r²SCAN predicts that BaFeAsF (P4/nmm) has an energy above the ground-state hull of 0.0 meV per atom, an atomisation energy per atom of 4.62 eV per atom and a calculated density of 5.75 g cm⁻³.

r²SCAN gives ZrPdAl<sub>2</sub> (No. 123) a reflectance at a wavelength of 450 nm of 46 %, a reflectance at a wavelength of 550 nm of 52 %, a reflectance at a wavelength of 633 nm of 52 % and a reflectance at a wavelength of 650 nm of 53 %.

r²SCAN gives YCoAl<sub>2</sub> (No. 63) an rms displacement of Y along the a axis at 298 K of 0.091 Å, a u<sub>rms</sub>(Y) along b at 298 K of 0.076 Å, a root-mean-square displacement of yttrium along the c axis at 298 K of 0.080 Å, an rms displacement of Co along the a axis at 298 K of 0.072 Å, a u<sub>rms</sub>(Co) along b at 298 K of 0.087 Å and a root-mean-square displacement of cobalt along the c axis at 298 K of 0.072 Å.

HSE06+D3 gives α-potassium lutetium tungstate a calculated VBM–CBM gap of 5.15 eV.

r²SCAN predicts that Ca<sub>2</sub>Ir<sub>2</sub>GaSn<sub>3</sub> (No. 8) has a formation enthalpy of -0.64 eV per atom.

r²SCAN predicts that Sc<sub>2</sub>CrAl<sub>3</sub> (No. 194) has an elastic tensor component C<sub>11</sub> of 195 GPa, an elastic tensor component C<sub>12</sub> of 40.1 GPa, an elastic tensor component C<sub>13</sub> of 41.8 GPa, an elastic tensor component C<sub>33</sub> of 207 GPa and an elastic tensor component C<sub>44</sub> of 81.8 GPa.

r2SCAN+rVV10 gives Ca<sub>2</sub>Sb (No. 139) an energy above the ground-state hull of 0.0 meV per atom, an atomisation energy per atom of 3.47 eV per atom, a calculated density of 3.58 g cm⁻³ and an E<sub>form</sub> (SOC) of -1.065 eV per atom. Measurements on Ca2Sb (I4mm) find a density of 3.65 g/cm³ (single crystal).

r2SCAN+U gives Na3MoF7 (Cm) a zz component of the Mo electric-field-gradient tensor in its principal axis system of -8.15 ×10²¹ V/m², a Mo quadrupolar asymmetry parameter η<sub>Q</sub> of 0.68, an abs(C<sub>Q</sub>) for Mo of 4.34 MHz and a highest Mo NQR frequency of 1.21 MHz.

r²SCAN gives Pt<sub>2</sub>CuAu (No. 166) a shortest Pt–Cu bond length of 2.62 Å and a first-neighbor distance r(Au–Au) of 2.77 Å.

HSE06+D3(BJ) predicts that AlGaTe<sub>3</sub> (No. 11) has a frequency of the lowest Γ-point optical mode (negative values denote imaginary frequencies) of 22.17 cm⁻¹.

r²SCAN gives MgIrZn<sub>4</sub> (No. 191) a reflection dip wavelength λ<sub>dip</sub> of 420 nm and a reflectance R(λ<sub>dip</sub>) of 48 %.

r²SCAN predicts that NpSi3 (Pm-3m) has an unscreened Drude ħω_p of 3.20 eV, a lowest plasmon excitation energy of 17.92 eV, a plasmonic FOM (−Re ε/Im ε) at 633 nm of 0.21, a solar absorptivity of the opaque material of 35 %, a luminous transmittance of a 10 nm thick film of 12 % and a mean imaginary part of the interband dielectric function from 800 to 2500 nm of 54.

r²SCAN predicts that the (311) surface of C15 LaMg2 (Fd-3m) has an E<sub>surf</sub> of 0.87 J/m2.

HSE06 predicts that NaAg2AlCl6 (R3) (+2.4% biaxial strain in the (10-10) plane, other dimensions held) has a calculated VBM–CBM gap of 4.24 eV.

r²SCAN gives CdAm6Si2S14 (P3) a saturation magnetization of 0.83 T and a spin polarisation P(E<sub>F</sub>) of 100 %.

r²SCAN gives CaMnOSe (Cmc21) (at 300 K) a lattice thermal conductivity along the a axis of 4.5 W/m·K, a κ<sub>ph</sub> ∥ b of 3.1 W/m·K and a κ<sub>lat</sub> (c axis) of 3.5 W/m·K.

r²SCAN gives Hf<sub>3</sub>CoGa<sub>3</sub> (No. 12) a Fermi-level DOS projected onto Hf 5d orbitals (per eV per Hf atom) of 0.75, a Fermi-level DOS projected onto Co 3d orbitals (per eV per Co atom) of 0.85, a Fermi-level DOS projected onto Ga 4s orbitals (per eV per Ga atom) of 0.013 and a Fermi-level DOS projected onto Ga 4p orbitals (per eV per Ga atom) of 0.19.

SevenNet-0 (machine-learned potential) gives RuCo6Ni (P4/mmm) an atomic volume of 11.1 A^3/atom.

HSE06+D3 predicts that Rb2CdPb (Cmcm) has an atomic volume of 39.6 A^3/atom.

r2SCAN+rVV10 gives Na<sub>2</sub>LiSb (No. 194) a m* of holes parallel to the (001) plane of 0.64 m₀ and a hole effective mass along the c axis of 9.8 m₀.

r2SCAN+U predicts that CrGeSbO<sub>6</sub> (No. 102) has an electron effective mass of 0.38 m₀.

HSE06 predicts that beta-beryllium nitride (ε<sub>biax</sub> = +1.2% in the (0001) plane) (remark: without LO-TO splitting) has an ω<sub>max</sub>(Γ) of 1143 cm⁻¹.

r2SCAN+rVV10 gives Pd3VTe4 (R3m) an unscreened Drude ħω_p of 2.57 eV, a lowest bare plasma energy over all polarisations of 2.10 eV, a lowest plasmon excitation energy of 16.19 eV, a solar absorptivity of the opaque material of 55 %, a luminous transmittance of a 10 nm thick film of 36 % and a width of the energy range where the principal components of Re ε differ in sign of 0.00 eV.

r²SCAN predicts that PrPt<sub>5</sub> (No. 191) has a first-neighbor distance r(Pt–Pt) of 2.70 Å and a shortest Pr–Pt bond length of 3.11 Å.